Simulation summary

Task: estimate the r2SCAN result for Ca₈Pt₂In (#12).
Answer: states at the Fermi level per eV per atom of its element (Ca 3d) 0.45, states at the Fermi level per eV per atom of its element (Pt 5d) 0.069, states at the Fermi level per eV per atom of its element (In 5s) 0.019 and states at the Fermi level per eV per atom of its element (In 5p) 1.13

Task: estimate the r2SCAN result for Ca₂Pd₅Zn₂Sb (#127).
Answer: states at the Fermi level per eV per atom of its element (Ca 3d) 0.17, states at the Fermi level per eV per atom of its element (Pd 4d) 0.10, states at the Fermi level per eV per atom of its element (Zn 3d) 0.008, states at the Fermi level per eV per atom of its element (Sb 5s) 0.076 and states at the Fermi level per eV per atom of its element (Sb 5p) 0.27

Task: estimate the r2SCAN result for La2MnGe3 (Pmm2).
Answer: states at the Fermi level per eV per atom of its element (La 5d) 0.64, states at the Fermi level per eV per atom of its element (La 4f) 0.089, states at the Fermi level per eV per atom of its element (Mn 3d) 0.44, states at the Fermi level per eV per atom of its element (Ge 4s) 0.042 and states at the Fermi level per eV per atom of its element (Ge 4p) 0.20

Task: estimate the r²SCAN+rVV10 result for Tl2AgCuSe4 (I-4).
Answer: states at the Fermi level per eV per atom of its element (Tl 6s) 0.00, states at the Fermi level per eV per atom of its element (Tl 6p) 0.001, states at the Fermi level per eV per atom of its element (Ag 4d) 0.009, states at the Fermi level per eV per atom of its element (Cu 3d) 0.028 and states at the Fermi level per eV per atom of its element (Se 4p) 0.018

Task: estimate the r2SCAN result for Zr₂MnGe₂ (#12).
Answer: states at the Fermi level per eV per atom of its element (Zr 4d) 0.60, states at the Fermi level per eV per atom of its element (Mn 3d) 0.81, states at the Fermi level per eV per atom of its element (Ge 4s) 0.009 and states at the Fermi level per eV per atom of its element (Ge 4p) 0.10

Q: What does r2SCAN give for La₄FeAu (#15)?
A: The states at the Fermi level per eV per atom of its element (La 5d) is 0.83, the states at the Fermi level per eV per atom of its element (La 4f) is 0.092, the states at the Fermi level per eV per atom of its element (Fe 3d) is 0.63 and the states at the Fermi level per eV per atom of its element (Au 5d) is 0.080.

Task: estimate the r2SCAN result for Cr2GaN (P63/mmc).
Answer: states at the Fermi level per eV per atom of its element (Cr 3d) 0.83, states at the Fermi level per eV per atom of its element (Ga 4s) 0.017, states at the Fermi level per eV per atom of its element (Ga 4p) 0.12 and states at the Fermi level per eV per atom of its element (N 2p) 0.080

Task: estimate the r2SCAN result for NdCoSb₃ (#57).
Answer: states at the Fermi level per eV per atom of its element (Nd 5d) 0.32, states at the Fermi level per eV per atom of its element (Co 3d) 0.87, states at the Fermi level per eV per atom of its element (Sb 5s) 0.033 and states at the Fermi level per eV per atom of its element (Sb 5p) 0.26

Task: estimate the r2SCAN result for Y₄PtIn₁₂ (#229).
Answer: states at the Fermi level per eV per atom of its element (Y 4d) 0.32, states at the Fermi level per eV per atom of its element (Pt 5d) 0.090, states at the Fermi level per eV per atom of its element (In 5s) 0.058 and states at the Fermi level per eV per atom of its element (In 5p) 0.12

Q: What does r2SCAN give for MnRhIr₂ (#123)?
A: The states at the Fermi level per eV per atom of its element (Mn 3d) is 0.55, the states at the Fermi level per eV per atom of its element (Rh 4d) is 0.92 and the states at the Fermi level per eV per atom of its element (Ir 5d) is 0.97.

Task: estimate the r2SCAN result for Hf₂TaGe₆ (#21).
Answer: states at the Fermi level per eV per atom of its element (Hf 5d) 0.45, states at the Fermi level per eV per atom of its element (Ta 5d) 0.51, states at the Fermi level per eV per atom of its element (Ge 4s) 0.018 and states at the Fermi level per eV per atom of its element (Ge 4p) 0.13

Task: estimate the r2SCAN result for SrCaAuGa (Amm2).
Answer: states at the Fermi level per eV per atom of its element (Sr 4d) 0.76, states at the Fermi level per eV per atom of its element (Ca 3d) 0.63, states at the Fermi level per eV per atom of its element (Au 5d) 0.087, states at the Fermi level per eV per atom of its element (Ga 4s) 0.028 and states at the Fermi level per eV per atom of its element (Ga 4p) 1.11

Task: estimate the r²SCAN+rVV10 result for Nb₃VTe₆ (#182).
Answer: states at the Fermi level per eV per atom of its element (Nb 4d) 0.17, states at the Fermi level per eV per atom of its element (V 3d) 0.40, states at the Fermi level per eV per atom of its element (Te 5s) 0.006 and states at the Fermi level per eV per atom of its element (Te 5p) 0.044

Q: What does r2SCAN give for SrCaGa₂N₂ (#99)?
A: The states at the Fermi level per eV per atom of its element (Sr 4d) is 0.067, the states at the Fermi level per eV per atom of its element (Ca 3d) is 0.062, the states at the Fermi level per eV per atom of its element (Ga 4s) is 0.048, the states at the Fermi level per eV per atom of its element (Ga 4p) is 0.17 and the states at the Fermi level per eV per atom of its element (N 2p) is 0.18.

Task: estimate the r2SCAN result for La₂Cu₄InGe₃ (#115).
Answer: states at the Fermi level per eV per atom of its element (La 5d) 0.53, states at the Fermi level per eV per atom of its element (La 4f) 0.086, states at the Fermi level per eV per atom of its element (Cu 3d) 0.13, states at the Fermi level per eV per atom of its element (In 5s) 0.063, states at the Fermi level per eV per atom of its element (In 5p) 0.33 and states at the Fermi level per eV per atom of its element (Ge 4s) 0.029

Q: What does r2SCAN give for MoNi4Pt3 (I4/mmm)?
A: The states at the Fermi level per eV per atom of its element (Mo 4d) is 1.61, the states at the Fermi level per eV per atom of its element (Ni 3d) is 0.85 and the states at the Fermi level per eV per atom of its element (Pt 5d) is 0.54.

Q: What does r²SCAN+rVV10 give for La₄IrS₃ (#139)?
A: The states at the Fermi level per eV per atom of its element (La 5d) is 1.49, the states at the Fermi level per eV per atom of its element (La 4f) is 0.15, the states at the Fermi level per eV per atom of its element (Ir 5d) is 0.55 and the states at the Fermi level per eV per atom of its element (S 3p) is 0.079.

Task: estimate the r2SCAN result for Zr₂Zn₂InAl (#187).
Answer: states at the Fermi level per eV per atom of its element (Zr 4d) 0.77, states at the Fermi level per eV per atom of its element (Zn 3d) 0.012, states at the Fermi level per eV per atom of its element (In 5s) 0.005, states at the Fermi level per eV per atom of its element (In 5p) 0.085 and states at the Fermi level per eV per atom of its element (Al 3p) 0.15

Task: estimate the r²SCAN+U result for Cs₃KPu₂Br₉ (#2).
Answer: states at the Fermi level per eV per atom of its element (Pu 6d) 0.022, states at the Fermi level per eV per atom of its element (Pu 5f) 3.30 and states at the Fermi level per eV per atom of its element (Br 4p) 0.028

Q: What does r2SCAN give for TiNiPtAl (#216)?
A: The states at the Fermi level per eV per atom of its element (Ti 3d) is 1.24, the states at the Fermi level per eV per atom of its element (Ni 3d) is 1.00, the states at the Fermi level per eV per atom of its element (Pt 5d) is 0.36 and the states at the Fermi level per eV per atom of its element (Al 3p) is 0.33.

Task: estimate the r2SCAN result for Ba₂Ga₃Al₄Ge (#115).
Answer: states at the Fermi level per eV per atom of its element (Ba 5d) 0.17, states at the Fermi level per eV per atom of its element (Ga 4s) 0.029, states at the Fermi level per eV per atom of its element (Ga 4p) 0.22, states at the Fermi level per eV per atom of its element (Al 3p) 0.14, states at the Fermi level per eV per atom of its element (Ge 4s) 0.066 and states at the Fermi level per eV per atom of its element (Ge 4p) 0.22

Task: estimate the r2SCAN result for Ti11Co4Al9 (Cmmm).
Answer: states at the Fermi level per eV per atom of its element (Ti 3d) 0.74, states at the Fermi level per eV per atom of its element (Co 3d) 0.30 and states at the Fermi level per eV per atom of its element (Al 3p) 0.12

Q: What does r2SCAN give for RuCuAl (#65)?
A: The states at the Fermi level per eV per atom of its element (Ru 4d) is 0.84, the states at the Fermi level per eV per atom of its element (Cu 3d) is 0.18 and the states at the Fermi level per eV per atom of its element (Al 3p) is 0.13.